{"formula": "monoclinic LiPbRu2O8", "sg": "C2/m", "xc": "r²SCAN", "unsigned on-site spin magnetic moment (Ru, w/ SOC) [μB]": 0.58, "unsigned on-site spin magnetic moment (O, w/ SOC) [μB]": 0.12, "net spin moment μS from a spin-orbit calculation [μB per formula unit]": 2.98}
{"formula": "rhombohedral boron monoselenide (BSe)", "sg": "R-3m", "case": "2D slab, thickness of 4 layers", "xc": "LDA", "cleavage energy [J/m^2]": 0.14}